First-principles data

Q: What does r²SCAN+rVV10 give for ZrTaSe4 [#12]?
A: The E_hull is 39 meV atom⁻¹, the cohesive energy E_c is 5.40 eV per atom, the total DOS at the Fermi energy is 0.35 per eV per atom, the Sommerfeld parameter γ from the bare DOS at E_F is 4.98 mJ/(mol K²), the mass density is 6.87 g/cm3 and the DFT+SOC formation energy is -1.213 eV per atom.

Q: What does DFT (r2SCAN) give for PrCoSb2 [P4/nmm]?
A: The E_hull is 88 meV atom⁻¹, the total DOS at the Fermi energy is 0.39 per eV per atom, the Sommerfeld parameter γ from the bare DOS at E_F is 3.64 mJ/(mol K²), the mass density is 7.64 g/cm3, the total magnetic moment without the 4f contribution is 0.00 μB per formula unit and the DFT+SOC formation energy is -0.680 eV per atom.

Task: estimate the DFT (r2SCAN) result for MgZrPt4Zn2 [#123].
Answer: E_hull 38 meV atom⁻¹, cohesive energy E_c 4.97 eV per atom, total DOS at the Fermi energy 0.29 per eV per atom, Sommerfeld parameter γ from the bare DOS at E_F 5.44 mJ/(mol K²), mass density 13.58 g/cm3 and DFT+SOC formation energy -0.808 eV per atom

Q: What does DFT (r2SCAN) give for Tb8Rh5C12 [#12]?
A: The E_hull is 0.0 meV atom⁻¹, the total DOS at the Fermi energy is 0.21 per eV per atom, the Sommerfeld parameter γ from the bare DOS at E_F is 12.8 mJ/(mol K²) and the mass density is 8.71 g/cm3.